When TiBaO3 (Amm2, No. 38) is calculated with DFT (PBEsol), the cell volume V is 127.8 Å³, the number of atoms in the cell is 10 and the volume per atom is 12.78 Å³.
We ran r2SCAN+rVV10 on Ba2YInSe5 (Cmc21) and found that its cell volume V (36 atoms) is 1070 Å³.
When AuNaF4 (P4/mmm, No. 123) is calculated with r2SCAN meta-GGA, the cell volume V (Z = 1) is 113.7 Å³.
We ran r2SCAN meta-GGA on ScF3 (Pm-3m, No. 221) and found that its cell volume V is 65.48 Å³ and its number of atoms in the cell is 4.
When Co2RhIr2 (Cmcm, No. 63) is calculated with PET-OMat-S (machine-learned potential), the cell volume V (20 atoms) is 258.6 Å³.
When WNb2O8 (Pmn21, No. 31) is calculated with r2SCAN meta-GGA, the cell volume V (Z = 2) is 308.2 Å³ and the volume per atom is 14.01 Å³.
When cubic CdF2 is calculated with DFT (PBEsol), the cell volume V is 157.1 Å³ and the number of atoms in the cell is 12.
We ran SevenNet-l3i5 (machine-learned potential) on Sn4Ru3 (R-3m, No. 166) and found that its cell volume V (hexagonal axes, Z = 3) is 406.6 Å³.
We ran r2SCAN meta-GGA on Mo2Ta (Cmcm, No. 63) and found that its cell volume V is 195.8 Å³, its number of formula units Z is 4 and its volume per atom is 16.32 Å³.
We ran rev-vdW-DF2 on MnPS3 (C2/m) and found that its cell volume V is 398.5 Å³ and its number of formula units Z is 4.
When cubic antiperovskite Sr3NP is calculated with DFT (PBE), the cell volume V is 130.4 Å³, the number of atoms in the cell is 5 and the volume per atom is 26.08 Å³.
When Al3CuNi (P-3m1, No. 164) is calculated with SevenNet-l3i5 (machine-learned potential), the cell volume V (Z = 2) is 142.9 Å³.
We ran r2SCAN meta-GGA on beta-Mo2Bi2O9 and found that its cell volume V (104 atoms) is 1543 Å³.
When TaSiP (P4/nmm, No. 129) is calculated with PET-MAD-S 1.6 (machine-learned potential), the cell volume V (Z = 2) is 90.15 Å³ and the volume per atom is 15.02 Å³.
When In4PAs2Sb (Pm, No. 6) is calculated with DFT (PBE), the cell volume V is 243.3 Å³ and the number of formula units Z is 1.
When Li2KSeCl (I4mm, No. 107) is calculated with LAK, the cell volume V (10 atoms) is 230.9 Å³ and the volume per atom is 23.09 Å³.
When Zn4Sm3Li9 (P4/mmm, No. 123) is calculated with DFT (PBEsol), the cell volume V is 328.3 Å³ and the number of atoms in the cell is 16.
When Al2Ru3CoNb4 (C2, No. 5) is calculated with HSE06 hybrid DFT, the cell volume V is 312.6 Å³, the number of formula units Z is 2 and the volume per atom is 15.63 Å³.
We ran r2SCAN meta-GGA on WNbInN4 (P4/nmm, No. 129) and found that its cell volume V is 199.5 Å³ and its number of atoms in the cell is 14.
We ran r2SCAN meta-GGA on CoTi2Si2 (C2/m, No. 12) and found that its cell volume V is 275.6 Å³ and its number of atoms in the cell is 20.
We ran DFT (PBE) on Be2PtIr (Fm-3m, No. 225) and found that its cell volume V is 178.6 Å³, its number of atoms in the cell is 16 and its volume per atom is 11.16 Å³.
When Mg2Cu3Zn (P-3m1) is calculated with r2SCAN+rVV10, the cell volume V (6 atoms) is 83.28 Å³.
When C15 Laves phase Pd2Ba is calculated with PET-OMAD-S (machine-learned potential), the cell volume V (24 atoms) is 497.8 Å³.
When Sn3Ir2Ti3 (P-62m, No. 189) is calculated with r2SCAN meta-GGA, the cell volume V is 142.7 Å³ and the number of atoms in the cell is 8.